* Ag1 Mg1 O6 S2 (C2/m, no. 12): DFT-PBEsol cell volume V 264.2 Å³, number of atoms in the cell 20
* Cr1 Ti1 V2 (P4/mmm, no. 123): DFT-r2SCAN cell volume (Z = 1) 56.92 Å³, volume per atom 14.23 Å³
* SnSi3Ge4 (Pmm2): GFN1-xTB (tight binding) unit cell volume 192.8 Å³, number of formula units Z 1
* AgZnVO4 (Pc): DFT-r2SCAN unit-cell volume 211.7 Å³, number of formula units Z 2
* Bi2 Cu2 O5 (Pcc2, no. 27): r2SCAN+rVV10 cell volume V (Z = 4) 483.8 Å³, volume per atom 13.44 Å³
* Se1 V3 (Pm3̄n, no. 223): DFT-r2SCAN unit cell volume 104.3 Å³, number of atoms in the cell 8
* strontium magnesium tungstate (I4/m, no. 87): DFT-r2SCAN unit cell volume (Z = 2) 247.4 Å³
* germanium(II) sulfide (P3m1, no. 156): optB86b-vdW unit cell volume 46.56 Å³, number of formula units Z 1
* Ce6 Ni6 P17 (I4̄3m, no. 217): DFT-r2SCAN cell volume V (58 atoms) 1031 Å³
* marcasite-type ruthenium dinitride: r2SCAN+SOC conventional cell volume 53.88 Å³, number of formula units Z 2
* Hf5 Ta1 (P6̄2m, no. 189): DFT-r2SCAN unit cell volume (Z = 1) 129.6 Å³
* ordered In₀.₆Ga₀.₄Sb (I4̄m2, no. 119): MACE-MPA-0 (machine-learned potential) unit-cell volume (20 atoms) 669.8 Å³, volume per atom 33.49 Å³
* CrRh2Te4 (C2/m): DFT-r2SCAN (remark: doubtful) volume of the unit cell 327.5 Å³, number of atoms in the cell 14
* MgCdCo2Ni2In2 (P-4m2): DFT (LDA) (remark: doubtful) unit cell volume 109.6 Å³, number of formula units Z 1
* rhombohedral perovskite potassium metaniobate: DFT (LDA) unit cell volume (hexagonal axes, 15 atoms) 186.4 Å³
* ordered Cd₀.₄Hg₀.₄Zn₀.₂Se (Cm, no. 8): PET-MAD-S 1.6 (machine-learned potential) unit cell volume 556.8 Å³, number of atoms in the cell 20, volume per atom 27.84 Å³
* Mg1 Pb1 S4 Sr2 (P2/m, no. 10): mBEEF cell volume (8 atoms) 201.3 Å³
* Ca2 Ga4 Pt5 (Fmmm, no. 69): DFT-r2SCAN cell volume 828.1 Å³, number of formula units Z 4
* B2 potassium iodide: MS2 unit cell volume 78.97 Å³, number of atoms in the cell 2
* rhombohedral perovskite lanthanum aluminium oxide: PET-MAD-S 1.6 (machine-learned potential) unit cell volume (hexagonal axes, Z = 6) 324.0 Å³
* Ag1 Cu1 In2 Te4 (I4̄2m, no. 121): r2SCAN+rVV10 volume of the unit cell 505.1 Å³, number of formula units Z 2
* Ca1 Fe1 O7 P2 (P2₁/c, no. 14): r2SCAN+U cell volume (44 atoms) 535.5 Å³
* Ba2 O8 Pb4 Ti1 (I4/mmm, no. 139): DFT-r2SCAN cell volume V (30 atoms) 552.1 Å³, volume per atom 18.40 Å³
* HfTiSe3Te (P3m1): rVV10 cell volume 152.2 Å³, number of formula units Z 1, volume per atom 25.37 Å³